Calculated properties

formula; space group; theory; result
Cs2NaCrI6; P-3m1; PBEsol; "cell volume V 414.8 Å³; number of formula units Z 1"
triclinic Cd3ZnK4O6; No. 1; PBE+D3(BJ); "volume of the conventional unit cell 247.7 Å³; number of formula units Z 1"
monoclinic Pt3ZrSe8; No. 10; PBE+D3(BJ); "volume of the conventional unit cell 256.4 Å³; number of formula units Z 1"
monoclinic Ni2Al2Co2TaTi; No. 8; MACE-MPA-0 (machine-learned potential); unit-cell volume (32 atoms) 419.3 Å³
Ga4SbN3; P-43m; PBE; "unit cell volume 124.6 Å³; number of formula units Z 1; volume per atom 15.57 Å³"
monoclinic GaIn3N4; No. 9; GFN1-xTB (tight binding); "unit cell volume 515.4 Å³; number of atoms in the cell 32"
tetragonal Tl3Tm; No. 123; r2SCAN; "cell volume V 109.2 Å³; number of formula units Z 1; volume per atom 27.30 Å³"
Tl5SrTiVS8; P21; r2SCAN+rVV10; "volume of the conventional unit cell 856.3 Å³; number of formula units Z 2"
L12 Au3Cu; -; WC; volume of the conventional unit cell (Z = 1) 63.39 Å³
Hf5N4; I4/m; PET-OMAD-S (machine-learned potential); "unit cell volume 227.0 Å³; number of formula units Z 2"
rhombohedral ScSbIn2O6; No. 146; MACE-MPA-0 (machine-learned potential); conventional cell volume (hexagonal axes, 60 atoms) 807.9 Å³
monoclinic Ni2Co; No. 15; MEAM (force field); "volume of the conventional unit cell 132.0 Å³; number of formula units Z 4"
Bi2MnTe4; R-3m; LDA; volume of the conventional unit cell (hexagonal axes, Z = 3) 616.6 Å³
beta-MoSi2; P6222; SOGGA11; cell volume (9 atoms) 122.6 Å³
IrAl2; P4/mmm; PBE; "cell volume V 51.75 Å³; number of atoms in the cell 3"
hexagonal ZrN; No. 189; PBEsol; "volume of the conventional unit cell (Z = 3) 77.30 Å³; volume per atom 12.88 Å³"
chalcopyrite ZnSiAs2; -; BLYP; "conventional cell volume 375.0 Å³; number of atoms in the cell 16; volume per atom 23.44 Å³"
Hf2Se4I3Br; P1; rVV10; "unit-cell volume 314.8 Å³; number of atoms in the cell 10"
rhombohedral SiC; No. 166; SevenNet-l3i5 (machine-learned potential); unit cell volume (hexagonal axes, Z = 6) 135.9 Å³
tetragonal VZr2Si2; No. 127; r2SCAN+SOC; cell volume (Z = 2) 169.3 Å³
hexagonal AuMgSb; No. 186; OFR2; "unit cell volume 133.1 Å³; number of atoms in the cell 6"
tetragonal CuSc2O4; No. 139; r2SCAN; conventional cell volume (14 atoms) 149.1 Å³
rhombohedral BiZnK4As; No. 160; LDA; "volume of the unit cell (hexagonal axes) 776.7 Å³; number of formula units Z 3"
orthorhombic NiCoGeSi; No. 25; r2SCAN; "cell volume V 47.44 Å³; number of formula units Z 1; volume per atom 11.86 Å³"
orthorhombic AgC4N3; No. 46; r2SCAN+D4; "cell volume (32 atoms) 481.6 Å³; volume per atom 15.05 Å³"
orthorhombic Rh6Zr5Mg; No. 71; r2SCAN; cell volume (Z = 2) 415.0 Å³
rhombohedral Rh9WV2; No. 166; r2SCAN; "cell volume (hexagonal axes) 491.8 Å³; number of atoms in the cell 36"
bcc Ag; -; SCC-DFTB (tight binding); unit cell volume (2 atoms) 38.55 Å³
hexagonal ZnHgTe2; No. 186; Stillinger-Weber (force field); "conventional cell volume 247.1 Å³; number of formula units Z 2; volume per atom 30.88 Å³"
tetragonal ZnPd3Sr2Ge4; No. 115; HSE06; "volume of the conventional unit cell (10 atoms) 199.3 Å³; volume per atom 19.93 Å³"
rhombohedral ZnLiSH; No. 166; optB88-vdW; "unit cell volume (hexagonal axes) 352.7 Å³; number of atoms in the cell 24"
CaZnGeBi2; P-6m2; r2SCAN+rVV10; "unit cell volume 301.5 Å³; number of atoms in the cell 10"